DFT results

r²SCAN+rVV10 shifted to the HSE06 gap gives C28H26Cu2N6S4 (space group P-1) a refractive index at long wavelengths of 1.93, an electronic permittivity of 3.72, a refractive index at 589 nm of 2.01, a birefringence at long wavelengths of 0.580, a birefringence at 589 nm of 0.682 and an onset of direct absorption at 1 per μm of 1.75 eV.

r²SCAN shifted to the HSE06 gap+SOC gives CaBiS2Cl (space group C2/m) a refractive index at long wavelengths of 2.48, an electronic permittivity of 6.17, a refractive index at 589 nm of 2.73, a birefringence at long wavelengths of 0.356, a birefringence at 589 nm of 0.556 and an onset of direct absorption at 1 per μm of 2.62 eV.

r²SCAN+rVV10 shifted to the HSE06 gap predicts that HfS2Cl2 (space group C2/m) has a refractive index at long wavelengths of 2.22, an electronic permittivity of 4.94, a refractive index at 589 nm of 2.31, a birefringence at long wavelengths of 0.130, a birefringence at 589 nm of 0.147 and an onset of direct absorption at 1 per μm of 3.29 eV.

r²SCAN shifted to the HSE06 gap gives Na2SrPbF6 (space group R3) a refractive index at long wavelengths of 1.54, an electronic permittivity of 2.38, a refractive index at 589 nm of 1.56, a birefringence at long wavelengths of 0.004, a birefringence at 589 nm of 0.004 and a Abbe number of 46.

r²SCAN+rVV10 shifted to the HSE06 gap predicts that Ca(O2)Cl2 (space group C2/m) has a refractive index at long wavelengths of 1.55, an electronic permittivity of 2.39, a refractive index at 589 nm of 1.56, a birefringence at long wavelengths of 0.117, a birefringence at 589 nm of 0.122 and a Abbe number of 56. When Ca(O2)Cl2 (phase not stated) is measured, the refractive index is 1.53 (single crystal, at 589 nm, least principal value).

r²SCAN+rVV10 shifted to the HSE06 gap gives CaThCl6 (space group R-3) a refractive index at long wavelengths of 1.74, an electronic permittivity of 3.02, a refractive index at 589 nm of 1.76, a birefringence at long wavelengths of 0.001, a birefringence at 589 nm of 0.001 and a Abbe number of 43.

r²SCAN shifted to the HSE06 gap gives KAlF4 (space group P4/mbm) a refractive index at long wavelengths of 1.38, an electronic permittivity of 1.92, a refractive index at 589 nm of 1.39, a birefringence at long wavelengths of 0.007, a birefringence at 589 nm of 0.007 and a Abbe number of 140.

r²SCAN+rVV10 shifted to the HSE06 gap gives RbNaMgBr4 (space group P2_1/m) a refractive index at long wavelengths of 1.68, an electronic permittivity of 2.81, a refractive index at 589 nm of 1.70, a birefringence at long wavelengths of 0.011, a birefringence at 589 nm of 0.011 and a Abbe number of 37.

r²SCAN shifted to the HSE06 gap gives AgF (space group P-6m2) a refractive index at long wavelengths of 1.94, an electronic permittivity of 3.78, a refractive index at 589 nm of 2.04, a birefringence at long wavelengths of 0.009, a birefringence at 589 nm of 0.017 and an onset of direct absorption at 1 per μm of 2.60 eV. In experiments on AgF (NaCl type, Fm-3m), the electronic permittivity is 3 (infrared reflectivity oscillator fit). In experiments on AgF (phase not stated), the refractive index is 1.73 (extrapolated to infinite wavelength).

r²SCAN shifted to the HSE06 gap gives Gd2Si2O7 (space group Pnma) a refractive index at long wavelengths of 1.73, an electronic permittivity of 2.98, a refractive index at 589 nm of 1.74, a birefringence at long wavelengths of 0.012, a birefringence at 589 nm of 0.012 and a Abbe number of 70.

r²SCAN shifted to the HSE06 gap gives Sr4SnN4 (space group P-1) a refractive index at long wavelengths of 2.39, an electronic permittivity of 5.73, a refractive index at 589 nm of 2.70, a birefringence at long wavelengths of 0.085, a birefringence at 589 nm of 0.185 and an onset of direct absorption at 1 per μm of 1.92 eV.

r²SCAN+rVV10 shifted to the HSE06 gap predicts that Cs3LaY2Se6 (space group C2/m) has a refractive index at long wavelengths of 2.25, an electronic permittivity of 5.08, a refractive index at 589 nm of 2.39, a birefringence at long wavelengths of 0.070, a birefringence at 589 nm of 0.097 and a Abbe number of 11.

r²SCAN+rVV10 shifted to the HSE06 gap predicts that Na2LiTaS4 (space group P-42m) has a refractive index at long wavelengths of 1.76, an electronic permittivity of 3.10, a refractive index at 589 nm of 1.82, a birefringence at long wavelengths of 0.028, a birefringence at 589 nm of 0.034 and a Abbe number of 16.

r²SCAN+rVV10 shifted to the HSE06 gap gives GaBr (space group C2/m) a refractive index at long wavelengths of 2.53, an electronic permittivity of 6.40, a refractive index at 589 nm of 2.27, a birefringence at long wavelengths of 1.111, a birefringence at 589 nm of 0.647 and an onset of direct absorption at 1 per μm of 1.46 eV.

r²SCAN+rVV10 shifted to the HSE06 gap gives AlTe (space group P-3m1) a refractive index at long wavelengths of 2.73, an electronic permittivity of 7.44, a refractive index at 589 nm of 3.03, a birefringence at long wavelengths of 0.154, a birefringence at 589 nm of 0.116 and an onset of direct absorption at 1 per μm of 2.53 eV.

r²SCAN+rVV10 shifted to the HSE06 gap predicts that Cs2BeTe2 (space group Ibam) has a refractive index at long wavelengths of 2.15, an electronic permittivity of 4.62, a refractive index at 589 nm of 2.27, a birefringence at long wavelengths of 0.097, a birefringence at 589 nm of 0.121 and a Abbe number of 13.

r²SCAN shifted to the HSE06 gap+SOC predicts that Cs2LiBiCl6 (space group Fm-3m) has a refractive index at long wavelengths of 1.89, an electronic permittivity of 3.58, a refractive index at 589 nm of 1.96, a Abbe number of 17, an onset of direct absorption at 1 per μm of 3.88 eV and a computed onset above band gap of 0.50 eV.

r²SCAN shifted to the HSE06 gap predicts that Rb2ScSi4O10F (space group I4/m) has a refractive index at long wavelengths of 1.56, an electronic permittivity of 2.44, a refractive index at 589 nm of 1.57, a birefringence at long wavelengths of 0.022, a birefringence at 589 nm of 0.025 and a Abbe number of 70.

r²SCAN+rVV10 shifted to the HSE06 gap gives In2TaBr8 (space group P-1) a refractive index at long wavelengths of 2.67, an electronic permittivity of 7.11, a birefringence at long wavelengths of 1.328, a birefringence at 589 nm of 1.950, an onset of direct absorption at 1 per μm of 1.20 eV and a computed onset above band gap of 0.04 eV.

r²SCAN shifted to the HSE06 gap predicts that Ba3LuRuIrO9 (space group P63mc) has a refractive index at long wavelengths of 2.69, an electronic permittivity of 7.26, a refractive index at 589 nm of 1.58, a birefringence at long wavelengths of 0.666, a birefringence at 589 nm of 0.284 and an onset of direct absorption at 1 per μm of 1.46 eV.

r²SCAN shifted to the HSE06 gap gives NaZn3F7 (space group C2/c) a refractive index at long wavelengths of 1.47, an electronic permittivity of 2.16, a refractive index at 589 nm of 1.48, a birefringence at long wavelengths of 0.015, a birefringence at 589 nm of 0.016 and a Abbe number of 80.

r²SCAN+rVV10 shifted to the HSE06 gap predicts that C4H4ClCuN2S (space group P-1) has a refractive index at long wavelengths of 2.07, an electronic permittivity of 4.29, a refractive index at 589 nm of 2.44, a birefringence at long wavelengths of 0.351, a birefringence at 589 nm of 0.589 and an onset of direct absorption at 1 per μm of 2.16 eV.

r²SCAN shifted to the HSE06 gap gives Ca2UN3 (space group Immm) a refractive index at long wavelengths of 2.48, an electronic permittivity of 6.16, a refractive index at 589 nm of 2.63, a birefringence at long wavelengths of 0.196, a birefringence at 589 nm of 0.209 and an onset of direct absorption at 1 per μm of 2.56 eV.

r²SCAN+U shifted to the HSE06 gap predicts that V2O3F2 (space group P-1) has a refractive index at long wavelengths of 2.28, an electronic permittivity of 5.18, a refractive index at 589 nm of 2.52, a birefringence at long wavelengths of 0.298, a birefringence at 589 nm of 0.399 and an onset of direct absorption at 1 per μm of 2.31 eV.